compound & symmetry & case & method & binding energy of one added C atom [eV] & volume that one added C atom takes up [Å³] & change of the cell's net moment with one C atom added [μB] \\
\hline
MgHf3N & Cmcm & interstitial C & r2SCAN & 0.83 & 2.8 & 0.00 \\